DFT (LDA) gives NbRuCo2 (space group P4/mmm) (+4.5% shear strain between [001] and [110]) a DOS within ~0.2 eV of EF of 1.029 states/eV per atom, a mean carrier speed at the Fermi energy of 3.362 10⁵ m/s, an elastic strain energy of 14.68 meV atom⁻¹ and a tangential stress of 8.555 GPa.
r2SCAN+rVV10 predicts that a-Si16Te84 (at.%) (remark: a learned potential made the glass; this method failed its lab check; its conductivities tend to be low) has a vibrational thermal conductivity at 600 K in the Allen–Feldman model of 0.124 W m⁻¹ K⁻¹.
DFT-r2SCAN predicts that RhPtZn4 (space group C2/m) has an elastic stiffness C11 of 231 GPa, an elastic stiffness C12 of 152 GPa, an elastic stiffness C13 of 113 GPa, an elastic stiffness C22 of 187 GPa, an elastic stiffness C23 of 129 GPa and an elastic stiffness C33 of 233 GPa.
r2SCAN+rVV10 gives C17H14F3N3O2S (space group P-1) a NN O–S separation of 1.44 angstrom.
DFT-r2SCAN predicts that the alpha-Gd2NCl3(010) surface (top layer 0.5 Cl (out of NCl), then Gd, Cl, NCl0.5 (out of NCl) and Cl) has an energy of the lowest unoccupied surface state below the CBM of 0.11 eV and a scalar surface stress ½ Tr f (positive if tensile) of 0.3 N/m.
DFT-r2SCAN predicts that CaAu2Si2 (space group P4/nmm) has a worst-axis ρ0λ of 18.2 ×10⁻¹⁶ Ω m².
DFT-r2SCAN predicts that the (211) surface of ScRh2In (space group P4/mmm) has an E_vac − EF of 4.2 eV.
MACE-MPA-0 (machine-learned potential) predicts that YNiPb2 (space group Cmcm) has a volume per atom of 25 Å3/atom.
MS2 gives PdPbF6 (space group R-3) a harmonic mean of the directional hole effective masses of 3.023 mₑ.
r2SCAN+rVV10 predicts that CrPSeS3 (space group C2/m) has a Néel temperature TN of 61 K, a T_MFA of 143 K, a Curie–Weiss temperature of 142 K and a bandwidth of spin-wave excitations of 52 meV.
r2SCAN+rVV10 predicts that C10H10O4S2 (space group P-1) has a VB1–VB2 splitting of 1.36 eV.
r2SCAN+rVV10 gives MgCdTeSe (space group Cc) a n(Cd 4d) per atom summed over filled states of 10, a centroid of the occupied Cd 4d PDOS (E_VBM = 0) of -7.85 eV, a n(Te 5s) per atom summed over filled states of 1.9, a centroid of the occupied Te 5s PDOS (E_VBM = 0) of -10.27 eV, a n(Te 5p) per atom summed over filled states of 5.2 and a centroid of the occupied Te 5p PDOS (E_VBM = 0) of -1.49 eV.
AMSET without the carriers' screening of phonons (r2SCAN's bands fitted to HSE06's, with spin-orbit coupling) gives BiCd2SbI4 (space group R3m) (temperature: 600, bands: hse06, carriers: electrons, doping: 19) an electron mobility at 600 K (AMSET) of 13 cm²/(V s), a second-best-axis μn at 600 K computed with AMSET of 18 cm²/(V s), a fraction of electron scattering due to polar phonons in the pure crystal at 600 K of 86 %, an inverse electron lifetime due to polar phonons in the impurity-free crystal at 600 K of 189.3 per ps, an AMSET-calculated mobility at 600 K for an electron concentration of 10¹⁹ cm⁻³ of 11 cm²/(V s) and an electron conductivity σn at 600 K (10¹⁹ electrons/cm³, AMSET) of 18 S/cm.
r2SCAN with hybrid band edges gives amorphous Y1O1.09N0.27 on monolayer WSe2 (remark: a learned potential made the glass; this method failed its lab check) a CBO (barrier for electrons) of 2.386 eV and a VBO (barrier for holes) of -0.349 eV.
DFT-r2SCAN gives aluminum hydride (space group Fd-3m) (temperature: 300 K) a frequency at 50% cumulative lattice thermal conductivity for 100 nm grains of 132 cm⁻¹ and a frequency at 90% cumulative lattice thermal conductivity for 100 nm grains of 247 cm⁻¹.
r2SCAN with HSE06 band edges gives Mg vacancy in α-Mg2V2O7 (space group P21/c) (site 4e at 0.31 0.11 0.18, in the growth that favours it most) a defect formation energy of the +3 charge state for EF at the valence band edge of 2.06 eV, a defect formation energy of the +1 charge state for EF at the valence band edge of 2.12 eV and a defect formation energy of the -2 charge state for EF at the valence band edge of 7.44 eV.
DFT-r2SCAN gives Ba2PtIn7 (space group P-4m2) a 400–700 nm absorption cross section per volume of a sphere in water in the small-particle limit of 17 μm²/μm³ and a 700–1350 nm absorption cross section per volume of a sphere in water in the small-particle limit of 5.5 μm²/μm³.
r2SCAN shifted to the HSE06 gap predicts that Ag3TiF7 (space group R3m) has a n(E ⊥ c) at 589 nm of 1.87 and a nc(589 nm) of 1.82.
DFT-HSE06 predicts that Ga5O7(OH) (space group P63mc) has a theoretical direct gap Eg^dir of 4.36 eV and a theoretical band gap with SOC of 4.35 eV.
Boltzmann equation in r2SCAN predicts that InAl(BO3)2 (space group R-3) has a proportion of κL due to wave-like phonon tunnelling at 300 K (Boltzmann equation, r2SCAN) of 1.53 %, a ratio of largest to smallest principal lattice thermal conductivity at 300 K from the phonon Boltzmann equation at the r²SCAN level of 1.19, a κ_lat along the lowest-conductivity axis (T = 300 K, r²SCAN) of 16.9 W m⁻¹ K⁻¹, a mean ratio of phonon line width to phonon frequency at 300 K (DFT-BTE, r2SCAN) of 0.80 % and a direction-averaged lattice contribution to the thermal conductivity at 300 K from Boltzmann transport theory at the r2SCAN level of 19.08 W m⁻¹ K⁻¹.
G₀W₀@r2SCAN gives sodium orthotitanate (space group P-1) (start: r²SCAN) a lowest direct Eg^QP (G0W0 from r2SCAN) of 6.07 eV and an energy difference between the lowest direct and fundamental quasiparticle gaps (G₀W₀, r²SCAN starting point) of 0.06 eV.
DFT-r2SCAN predicts that Ca6MgGa5 (space group Cmmm) has a reflectance dip wavelength of 550 nm and a R at the reflectance dip of 53 %.
r2SCAN+rVV10 predicts that CsAgHfS3 (space group P21/m) has a centroid of the occupied S 3p PDOS (E_VBM = 0) of -2.77 eV.
DFT-PBEsol predicts that InFeF6 (space group P-1) has a Voigt–Reuss–Hill shear modulus of 25.33 GPa, a VRH-averaged elastic modulus E of 50.50 GPa, a maximum local spin moment of 4.039 μ_B, a Voigt-Reuss-Hill Poisson ratio ν_VRH of -0.003, a longitudinal sound velocity vl (polycrystalline) of 3.486 km s⁻¹ and a S-wave velocity of the polycrystalline material of 2.469 km s⁻¹.